Calculated properties

TiAuSi₂ [P4/mmm]
functional: LDA
formation enthalpy: -0.34 eV/atom

LaPtAgAl₂ [P4/nmm]
functional: r²SCAN
formation enthalpy: -0.83 eV/atom